DFT results

When the 119Sn Mössbauer resonance in Sn5Au3Sr2 [Ibam, orthorhombic] is calculated with DFT (r2SCAN), the mean isomer shift against CaSnO3 or SnO2 is 2.16 mm/s.

When the 119Sn Mössbauer resonance in SnPt2Y6 [Immm, orthorhombic] is calculated with DFT (r2SCAN), the mean isomer shift against CaSnO3 or SnO2 is 1.81 mm/s.